First-principles data

Within r2SCAN-L, BaCaSSe [P1] is found to have a cell volume of 349.1 Å³ and a number of formula units Z of 3.
Within r2SCAN+rVV10, ordered CdSe$_{0.25}$S$_{0.75}$ [Pmn2$_{1}$] is found to have a cell volume V (16 atoms) of 413.4 Å³.
Within r2SCAN+D3(BJ), OSbSe [C2] is found to have a unit-cell volume of 255.9 Å³ and a number of atoms in the cell of 12.
Within HSE06+D3, ClFSn [Pnma] is found to have a cell volume V of 263.8 Å³ and a number of formula units Z of 4.
Within DFT-r2SCAN, InPt$_{5}$Sb [P4/mmm] is found to have a volume of the conventional unit cell (Z = 1) of 122.5 Å³.
Within r2SCAN+D3(BJ), C$_{4}$H$_{4}$Br$_{2}$ [P$\bar{1}$] is found to have a cell volume of 285.3 Å³ and a number of atoms in the cell of 20.
Pd$_{2}$Ta$_{3}$ [I4/mmm] was studied in BEEF-vdW, where its cell volume (Z = 2) equals 171.6 Å³ and its volume per atom equals 17.16 Å³.
Within DFT-r2SCAN, Mg5Ag [R32] is found to have a volume of the conventional unit cell (hexagonal axes, Z = 3) of 372.1 Å³.
cubic O$_{3}$PbZr [Pm$\bar{3}$m] was studied in MACE-MPA-0 (machine-learned potential), where its unit cell volume equals 74.46 Å³, its number of atoms in the cell equals 5 and its volume per atom equals 14.89 Å³.
rock-salt BiY was studied in DFT-r2SCAN, where its conventional cell volume (8 atoms) equals 252.8 Å³.
Within MACE-MPA-0 (machine-learned potential), monoclinic Ba$_{2}$BiO$_{6}$Ta is found to have a unit cell volume of 326.3 Å³ and a number of atoms in the cell of 20.
Within DFT (LDA), BaGeNa [Cmcm] is found to have a cell volume V (Z = 4) of 385.9 Å³ and a volume per atom of 32.16 Å³.